When Ta3V2Pd [Cmmm, no. 65] is calculated with PBEsol, the unit cell volume is 186.7 Å³ and the number of formula units Z is 2.

When NbSn [P213] is calculated with r²SCAN, the unit cell volume is 161.5 Å³ and the number of formula units Z is 4.

When Re2CoGa [F-43m, no. 216] is calculated with SevenNet-l3i5 (machine-learned potential), the unit cell volume is 223.2 Å³ and the number of atoms in the cell is 16.

When PrLuSe3 [Cmcm, no. 63] is calculated with vdW-DF-cx, the unit cell volume (Z = 4) is 512.6 Å³ and the volume per atom is 25.63 Å³.

We ran SevenNet-0+D3(BJ) (machine-learned potential) on C13H6F4O4Se [P212121, no. 19] and found that its unit cell volume is 1245 Å³ and its number of atoms in the cell is 112.

When Ru2PtGa4 [I4/mmm] is calculated with AM05, the unit cell volume (Z = 2) is 210.5 Å³ and the volume per atom is 15.03 Å³.

We ran PBEsol on GeSi5C6 [P3m1, no. 156] and found that its unit cell volume (12 atoms) is 127.0 Å³ and its volume per atom is 10.58 Å³.

We ran r2SCAN+rVV10 on Na2SrCu3Sb3 [P63/mcm, no. 193] and found that its unit cell volume is 446.8 Å³ and its number of formula units Z is 2.

We ran TM on Li6AsSb [P-6m2, no. 187] and found that its unit cell volume (8 atoms) is 137.7 Å³.

We ran PBE+D3(BJ) on In2PAs [Cm, no. 8] and found that its unit cell volume is 432.8 Å³ and its number of formula units Z is 4.

When W2MnRu3 [P4/mmm, no. 123] is calculated with PBEsol (remark: not the ground state), the unit cell volume (Z = 1) is 82.32 Å³.

When Al2TeS [P4/mmm, no. 123] is calculated with AM05, the unit cell volume is 84.39 Å³ and the number of formula units Z is 1.

We ran PBEsol on BaSrTiHfO6 [I-4, no. 82] and found that its unit cell volume is 260.4 Å³, its number of formula units Z is 2 and its volume per atom is 13.02 Å³.

When GaAl3As4 [P3m1, no. 156] is calculated with LDA, the unit cell volume (8 atoms) is 178.3 Å³.

When Y2NiPt [Pmc21] is calculated with r²SCAN, the unit cell volume is 169.4 Å³ and the number of formula units Z is 2.

We ran r²SCAN on PbSeS [P4/mbm] and found that its unit cell volume is 306.7 Å³ and its number of atoms in the cell is 12.

When CoGe2F6 [P-1, no. 2] is calculated with rev-vdW-DF2, the unit cell volume is 139.6 Å³ and the number of atoms in the cell is 9.

When CIF3 [Cmc21] is calculated with SevenNet-l3i5+D3(BJ) (machine-learned potential), the unit cell volume (Z = 4) is 409.0 Å³ and the volume per atom is 20.45 Å³.

When ZrSi3O8 [C2/m, no. 12] is calculated with PET-OMat-S (machine-learned potential), the unit cell volume is 220.1 Å³ and the number of formula units Z is 2.

We ran LDA on cubic Li3Bi [Fm-3m] and found that its unit cell volume is 279.4 Å³ and its number of atoms in the cell is 16.

When HfZr3N4 [P4/mmm, no. 123] is calculated with PET-OMat-S (machine-learned potential), the unit cell volume is 96.11 Å³, the number of atoms in the cell is 8 and the volume per atom is 12.01 Å³.

When Mg5Se2Te3 [C2/m, no. 12] is calculated with r²SCAN, the unit cell volume is 479.0 Å³, the number of formula units Z is 2 and the volume per atom is 23.95 Å³.

We ran PBEsol on CoNiSi4 [R-3m, no. 166] and found that its unit cell volume (hexagonal axes, 18 atoms) is 227.6 Å³ and its volume per atom is 12.64 Å³.

When Fe3Co3N2 [P321, no. 150] is calculated with r²SCAN, the unit cell volume (8 atoms) is 80.56 Å³ and the volume per atom is 10.07 Å³.

When LaPtAs [I41md] is calculated with r2SCAN+rVV10, the unit cell volume is 269.6 Å³ and the number of formula units Z is 4.

When MgO [P63mc, no. 186] is calculated with BLYP, the unit cell volume (8 atoms) is 99.04 Å³ and the volume per atom is 12.38 Å³.

We ran rev-vdW-DF2 on H3SI [R3m, no. 160] and found that its unit cell volume (hexagonal axes) is 269.2 Å³, its number of atoms in the cell is 15 and its volume per atom is 17.94 Å³.

We ran rev-vdW-DF2 on ZnGe2SnTe5 [P3m1, no. 156] and found that its unit cell volume (Z = 1) is 250.5 Å³ and its volume per atom is 27.84 Å³.

When Hf2O [P42/mnm, no. 136] is calculated with PET-MAD-S 1.6 (machine-learned potential), the unit cell volume is 92.15 Å³ and the number of atoms in the cell is 6.

We ran HSE06 on KMgP [P4/nmm, no. 129] and found that its unit cell volume is 149.7 Å³ and its number of formula units Z is 2.

We ran r2SCAN+U on ZnNiGeO4 [Cmcm, no. 63] and found that its unit cell volume (28 atoms) is 302.4 Å³.

We ran r²SCAN on AlB2-type ScB2 [P6/mmm] and found that its unit cell volume (Z = 1) is 30.30 Å³.